{"formula": "KScHBP2O9", "sg": "P-1", "xc": "r2SCAN", "G [GPa]": 33, "tensile modulus [GPa]": 84}
{"formula": "Ni2W(CN)8", "sg": "I4/mcm", "xc": "r2SCAN", "bulk modulus [GPa]": 34.4}
{"formula": "Ba4GaI3", "sg": "P2/c", "xc": "HSE06 with spin-orbit coupling", "E_inv (HSE06, negative for inverted bands) [eV]": -0.27, "SOC-included electronic gap at the HSE06 level [eV]": 0.00, "topologically nontrivial band gap calculated with HSE06 [eV]": 0.00}
{"formula": "EuPt", "sg": "P63/mmc", "xc": "PBEsol+U+SOC", "total magnetic moment per atom [μB per atom]": 3.5}
{"formula": "Sc4Bi3Se", "sg": "Cmmm", "xc": "r2SCAN", "heat of formation [eV/atom]": -1.1}
{"formula": "CuTi2O5", "sg": "C2/c", "case": "(100) face, O termination above Ti, from the bulk band edges", "xc": "r2SCAN", "surface ionisation energy [eV]": 6.1}
{"formula": "ScMg2Sn", "sg": "P4/mmm", "xc": "r2SCAN", "total magnetic moment per atom [μB per atom]": 0.0}
{"formula": "Na2U3Se8", "sg": "C2/m", "xc": "r²SCAN+rVV10", "avg. Bader vol. (Na) [Å3]": 10.7, "avg. Bader vol. (U) [Å3]": 20.2, "avg. Bader vol. (Se) [Å3]": 39.2}
{"formula": "Ag2GaAlS4", "sg": "I-4", "xc": "r2SCAN", "distance to the convex hull [meV per atom]": 1, "atomisation energy per atom [eV/atom]": 3.77, "density ρ [g/cm3]": 4.28}
{"formula": "R-3c AlF3(01-12) on R3m InSe(0001)", "xc": "r²SCAN+rVV10", "work of separation W_sep [J m⁻²]": 0.194, "minimum distance across the interface d_min [angstrom]": 3.00, "interface dipole [eV]": 0.0782}
{"formula": "BaPd2P4", "sg": "I4/mmm", "xc": "r²SCAN + SOC", "remark": "The undoped crystal's own electrons and holes change the coefficient by 10 μV/K or more up to 10²¹ per cm³ at 300 K, up to 10²¹ at 600 K and up to 10²¹ at 900 K, and the second set's often at heavier doping and lower temperature too. Those values hang on the overlap, and on giving electrons and holes the same relaxation time. r2SCAN can close a real gap. HSE06 gives these bands no gap", "Seebeck coefficient S of the undoped material at 300 K [uV/K]": 23, "Seebeck coefficient S of the undoped material at 600 K [uV/K]": 32, "Seebeck coefficient S of the undoped material at 900 K [uV/K]": 31}
{"formula": "Ag2MnF5", "sg": "C2/c", "xc": "r²SCAN+U", "effective electron mass in the b direction [mₑ]": 3.3}